Simulation summary

We ran DFT (r2SCAN) on Ga3Cu2Ca in P6/mmm, no. 191 and found that its states at the Fermi level per eV per atom of its element (Ca 3d) is 0.26, its states at the Fermi level per eV per atom of its element (Cu 3d) is 0.079, its states at the Fermi level per eV per atom of its element (Ga 4s) is 0.049 and its states at the Fermi level per eV per atom of its element (Ga 4p) is 0.25.

We ran DFT (r2SCAN) on TiFeSi2 in Pbam and found that its states at the Fermi level per eV per atom of its element (Ti 3d) is 0.72, its states at the Fermi level per eV per atom of its element (Fe 3d) is 0.81 and its states at the Fermi level per eV per atom of its element (Si 3p) is 0.11.

When VCrO2Br2 in Pmm2, no. 25 is calculated with hybrid DFT (HSE06), the sizes of the largest moments within atomic spheres (Cr) is 2.49 μB and the sizes of the largest moments within atomic spheres (V) is 1.54 μB.

When PtPd2BaAs2 in I4/mmm, no. 139 is calculated with DFT (r2SCAN), the interband ε2 (0.5 eV) is 22, the interband ε2 (0.75 eV) is 20, the interband ε2 (1 eV) is 10, the interband ε2 (1.25 eV) is 5.5, the interband ε2 (1.5 eV) is 5.0 and the interband ε2 (2 eV) is 6.2.

When Ga5PAsSb3 in R3m, no. 160 (same cell size and shape as In5PAsSb3) is calculated with r2SCAN+D4, the calculated band gap is 0.00 eV.

When CaIrO3-type MgGeO3 is calculated with DFT (r2SCAN), the strongest Raman line is 668 cm-1, the strongest Raman line percent of area is 77, the strongest Raman line efficiency is 150 ×10⁻⁹ per cm per sr, the total Raman efficiency is 200 ×10⁻⁹ per cm per sr and the mean electronic permittivity is 3.65.

When Pr4V5Si4O22 in P-1 is calculated with r2SCAN+U, the volume is 11.8 Å³/atom.

When MoFe3Sr4O12 in Im-3m, no. 229 is calculated with r2SCAN+U, the density is 5.54 g/cm³.

When LaPdAuGa2 in P4/nmm is calculated with DFT (r2SCAN), the permittivity at 633 nm (ε1) is -6.1 and the permittivity at 633 nm (ε2) is 16.

We ran r2SCAN+U on MnAgF5 in C2/c, no. 15 and found that its density is 4.38 g/cm³.

We ran PBEsol+DMFT at 600 K, paramagnetic on Ga4VO8 in C2/m and found that its largest instantaneous local moment along one axis by DMFT is 1.54 μB, its paramagnet's largest lasting local moment along one axis by DMFT is 1.01 μB and its gap of the paramagnet by DMFT is 0.67 eV.

When dolomite CaMgC2O6 (10-14) in R-3, no. 148 (top layer O, then O and CaMgC2O2, from the bulk band edges) is calculated with hybrid DFT (HSE06), the surface ionization energy is 7.92 eV.